First-principles data

Within a hydrogen-like model (on r2SCAN's band mass), a H interstitial defect (H_{i}) in In4GeSe4 in Pa-3 (remark: a hydrogen-like estimate) is found to have a donor ionisation energy (EC − ED) of 0.01 eV and a min(ET − EV, EC − ET) for the deepest defect level of 0.01 eV.

A substitutional Hf impurity at the vanadium site (Hf_{V}) in MgV2O6 in C2/m was studied in r2SCAN, against HSE06's band edges, where its donor ionisation energy (EC − ED) equals 2.58 eV, its energy of the defect's acceptor level (E_VBM = 0) equals 1.64 eV, its min(ET − EV, EC − ET) for the deepest defect level equals 1.64 eV, its defect emission peak energy equals 1.89 eV and its classical barrier for nonradiative carrier capture equals 1.10 eV.

Within a hydrogen-like model (on r2SCAN's band mass), a P interstitial defect (P_{i}) in YSc2N3 in P-3m1 (remark: a hydrogen-like estimate) is found to have a donor ionisation energy (EC − ED) of 0.00 eV and a min(ET − EV, EC − ET) for the deepest defect level of 0.03 eV.

Within r2SCAN, against HSE06's band edges, a substitutional As impurity at the Se site (As_{Se}) in NaCl-type MgSe is found to have a donor ionisation energy (EC − ED) of 2.10 eV, an energy of the defect's acceptor level (E_VBM = 0) of 0.89 eV and a min(ET − EV, EC − ET) for the deepest defect level of 0.89 eV.

Within r2SCAN, against HSE06's band edges, a substitutional Tl impurity at the Mg site (Tl_{Mg}) in MgS in F-43m is found to have a donor ionisation energy (EC − ED) of 1.94 eV, an energy of the defect's acceptor level (E_VBM = 0) of 3.15 eV, a min(ET − EV, EC − ET) for the deepest defect level of 1.94 eV, a defect emission peak energy of 1.84 eV and a classical barrier for nonradiative carrier capture of 1.13 eV.

Within r2SCAN, against HSE06's band edges, interstitial Au in Y2Si2O7 in P21/m is found to have a donor ionisation energy (EC − ED) of 2.86 eV, an energy of the defect's acceptor level (E_VBM = 0) of 4.22 eV and a min(ET − EV, EC − ET) for the deepest defect level of 2.86 eV.

A substitutional Na impurity at the Zn site (Na_{Zn}) in α-Zn2V2O7 was studied in r2SCAN, against HSE06's band edges, where its donor ionisation energy (EC − ED) equals 3.27 eV, its energy of the defect's acceptor level (E_VBM = 0) equals 0.76 eV and its min(ET − EV, EC − ET) for the deepest defect level equals 0.76 eV.

Within r2SCAN, against HSE06's band edges, a substitutional Ca impurity at the La site (Ca_{La}) in La2MgS4 in Fd-3m is found to have a donor ionisation energy (EC − ED) of 1.73 eV, an energy of the defect's acceptor level (E_VBM = 0) of 0.78 eV, a min(ET − EV, EC − ET) for the deepest defect level of 0.78 eV, an acceptor-related emission peak energy of 1.15 eV and a classical barrier for nonradiative carrier capture of 0.44 eV.

Within r2SCAN+rVV10, against HSE06's band edges, interstitial H in ZnB3N3Te in P-3 is found to have a donor ionisation energy (EC − ED) of 0.52 eV, an energy of the defect's acceptor level (E_VBM = 0) of 1.25 eV, a min(ET − EV, EC − ET) for the deepest defect level of 0.52 eV and a formation energy of interstitial H⁺ with the Fermi level at the valence band maximum of 0.75 eV.

Within r2SCAN, against HSE06's band edges, a substitutional Fe impurity at the Ge site (Fe_{Ge}) in scheelite-type HfGeO4 is found to have a donor ionisation energy (EC − ED) of 5.01 eV, an energy of the defect's acceptor level (E_VBM = 0) of 1.92 eV, a defect emission peak energy of 3.19 eV and a classical barrier for nonradiative carrier capture of 2.30 eV.

Fe on Ti's site in brookite TiO2 in Pbca was studied in r2SCAN, against HSE06's band edges, where its donor ionisation energy (EC − ED) equals 2.46 eV, its energy of the defect's acceptor level (E_VBM = 0) equals 1.48 eV and its min(ET − EV, EC − ET) for the deepest defect level equals 1.48 eV.

Within r2SCAN, against HSE06's band edges, Na on Ba's site in Ba3Te2O9 in P63/mmc is found to have a donor ionisation energy (EC − ED) of 3.67 eV, an energy of the defect's acceptor level (E_VBM = 0) of 0.86 eV, a min(ET − EV, EC − ET) for the deepest defect level of 0.86 eV, a defect emission peak energy of 2.22 eV and a classical barrier for nonradiative carrier capture of 0.87 eV.

Within r2SCAN, against HSE06's band edges, interstitial Cu in CaTi(BO3)2 in R-3 is found to have a donor ionisation energy (EC − ED) of 0.73 eV and a min(ET − EV, EC − ET) for the deepest defect level of 1.99 eV.

A substitutional Sb impurity at the Si site (Sb_{Si}) in SiO2 in Ibam was studied in r2SCAN, against HSE06's band edges, where its donor ionisation energy (EC − ED) equals 4.29 eV, its energy of the defect's acceptor level (E_VBM = 0) equals 4.01 eV, its min(ET − EV, EC − ET) for the deepest defect level equals 3.62 eV, its defect emission peak energy equals 2.77 eV and its classical barrier for nonradiative carrier capture equals 1.56 eV.

Cr on Ti's site in TiSnO4 in Cmmm was studied in r2SCAN, against HSE06's band edges, where its donor ionisation energy (EC − ED) equals 2.34 eV, its energy of the defect's acceptor level (E_VBM = 0) equals 1.74 eV and its min(ET − EV, EC − ET) for the deepest defect level equals 1.67 eV.

Within r2SCAN+rVV10, against HSE06's band edges, a substitutional Pb impurity at the Te site (Pb_{Te}) in ZnTe in P6422 is found to have a donor ionisation energy (EC − ED) of 0.88 eV, an energy of the defect's acceptor level (E_VBM = 0) of 0.74 eV and a min(ET − EV, EC − ET) for the deepest defect level of 0.69 eV.